Computed values

* Zr2Zn3Al in Fmmm: DFT-r2SCAN volume 17.2 Å^3/atom